tantalum(III) nitride (TaN) (P-62m, No. 189), CB electrons / r2SCAN+SOC (remark: The undoped crystal's own electrons and holes change the coefficient by 10 μV/K or more up to 10²⁰ per cm³ at 300 K, up to 10²¹ at 600 K and up to 10²¹ at 900 K, and the second set's often at heavier doping and lower temperature too. Those values hang on the overlap, and on giving electrons and holes the same relaxation time. r2SCAN can close a real gap. HSE06 gives these bands no gap) / S at carrier concentration 1e+18 cm⁻³ and T = 300 K: -1 μV/K / S at carrier concentration 1e+19 cm⁻³ and T = 300 K: -1 μV/K / S at carrier concentration 1e+20 cm⁻³ and T = 300 K: -1 μV/K / S at carrier concentration 1e+21 cm⁻³ and T = 300 K: -2 μV/K